Simulation summary

When CuNi2Zr2 [C2/c] is calculated with HISS, the cell volume is 307.3 Å³ and the number of atoms in the cell is 20.
When GaNi2Zr2Sb [I-42d] is calculated with r²SCAN, the unit cell volume is 432.2 Å³, the number of atoms in the cell is 24 and the volume per atom is 18.01 Å³.